Computed values

When orthorhombic Li3OBr (lithium oxide bromide) [Cmcm, no. 63] is calculated with r2SCAN, the unit cell volume (20 atoms) is 275.8 Å³. We ran r2SCAN on monoclinic RuZr4Si4 [C2/m, no. 12] and found that its unit cell volume (18 atoms) is 308.8 Å³ and its volume per atom is 17.15 Å³. When hexagonal InMg3Ca2 [P6_3/mmc, no. 194] is calculated with r2SCAN, the conventional cell volume is 324.1 Å³, the number of formula units Z is 2 and the volume per atom is 27.01 Å³. We ran HISS on triclinic SnAu2BaTe3Se [P1, no. 1] and found that its volume of the conventional unit cell is 276.3 Å³ and its number of formula units Z is 1. We ran r2SCAN on tetragonal RuLaSi [P4/nmm, no. 129] and found that its conventional cell volume (6 atoms) is 129.7 Å³ and its volume per atom is 21.62 Å³. When hexagonal Ba3Na3AsSb2 [P-62m, no. 189] is calculated with PBEsol, the unit-cell volume (Z = 1) is 295.3 Å³. When monoclinic Cd6Te5Se [Cm, no. 8] is calculated with HSE06, the unit cell volume (Z = 2) is 821.7 Å³. We ran r2SCAN on V4W3 [I4/mmm] and found that its unit cell volume (14 atoms) is 200.9 Å³ and its volume per atom is 14.35 Å³. When rhombohedral Ba2N (dibarium nitride) [R-3m, no. 166] is calculated with PET-OMat-S (machine-learned potential), the cell volume V (hexagonal axes) is 321.9 Å³ and the number of atoms in the cell is 9. We ran SOGGA on chalcopyrite zinc silicon nitride and found that its volume of the unit cell is 162.8 Å³ and its number of atoms in the cell is 16. When Ca2ZnH6 [Fm-3m] is calculated with r2SCAN, the volume of the conventional unit cell (Z = 4) is 359.3 Å³. When hexagonal AuTa4SiC2 [P-6m2, no. 187] is calculated with mBEEF, the conventional cell volume (8 atoms) is 111.4 Å³ and the volume per atom is 13.93 Å³.